{"formula": "zinc-blende GeSi", "sg": "F-43m", "case": "La on Si's site", "xc": "r²SCAN with HSE06 band edges", "transition level above valence band (0/-1) [eV]": 0.69, "transition level below conduction band (0/-1) [eV]": 0.41}
{"formula": "LiMg4Os2H13", "sg": "P63/mmc", "case": "Li vacancy", "xc": "DFT-HSE06", "transition level above valence band (+1/-1) [eV]": 1.96, "transition level below conduction band (+1/-1) [eV]": 2.63}
{"formula": "orthorhombic GeS", "sg": "Pnma", "case": "Li on Ge's site", "xc": "r²SCAN+rVV10 with HSE06 band edges", "transition level above valence band (0/-1) [eV]": 0.05, "transition level below conduction band (0/-1) [eV]": 1.64}
{"formula": "MgZnTe2", "sg": "I-42d", "case": "interstitial H", "xc": "r²SCAN+rVV10 with HSE06 band edges", "transition level above valence band (+1/-1) [eV]": 1.15, "transition level below conduction band (+1/-1) [eV]": 1.64}
{"formula": "Mo2SeS3", "sg": "P3m1", "case": "F on Se's site", "xc": "DFT-HSE06", "remark": "further charges may be stable", "transition level above valence band (+1/0) [eV]": 0.60, "transition level below conduction band (+1/0) [eV]": 0.57}
{"formula": "β-Si3N4", "sg": "P63/m", "case": "C on Si's site next to C on Si's site", "xc": "PBE0", "transition level above valence band (+1/0) [eV]": 1.70, "transition level above valence band (0/-2) [eV]": 3.58}
{"formula": "half-Heusler VRuSb", "sg": "F-43m", "case": "N on Sb's site", "xc": "r²SCAN with HSE06 band edges", "transition level above valence band (+4/+3) [eV]": 0.08, "transition level below conduction band (+4/+3) [eV]": 1.08}
{"formula": "CaCl2-type PtO2", "case": "vacancy on the O sublattice (VO)", "xc": "DFT-HSE06", "remark": "further charges may be stable", "transition level above valence band (+1/0) [eV]": 0.20, "transition level below conduction band (+1/0) [eV]": 1.84}
{"formula": "Mg2NF", "sg": "I4_1/amd", "case": "S substituting for N (SN)", "xc": "DFT-HSE06", "transition level above valence band (+1/0) [eV]": 3.56, "transition level below conduction band (+1/0) [eV]": 0.04}
{"formula": "HfO2", "sg": "Pca2_1", "case": "interstitial Ni (Ni_i)", "xc": "DFT-HSE06", "transition level above valence band (+4/+3) [eV]": 0.25, "transition level below conduction band (+4/+3) [eV]": 5.83, "transition level above valence band (+3/+2) [eV]": 0.69, "transition level below conduction band (+3/+2) [eV]": 5.40, "transition level above valence band (+2/+1) [eV]": 2.80, "transition level below conduction band (+2/+1) [eV]": 3.28}
{"formula": "H-type La2Si2O7", "case": "Al substituting for Si (AlSi), on the 2i (0.16, 0.19, 0.41) site", "xc": "r²SCAN with HSE06 band edges", "transition level above valence band (0/-1) [eV]": 1.39, "transition level below conduction band (0/-1) [eV]": 5.45}
{"formula": "Ca2GeSiN4", "sg": "I-4", "case": "Li substituting for Ca (LiCa), 2a site at (0, 0, 0)", "xc": "r²SCAN with HSE06 band edges", "remark": "further charges may be stable", "transition level above valence band (0/-1) [eV]": 0.57, "transition level below conduction band (0/-1) [eV]": 4.44}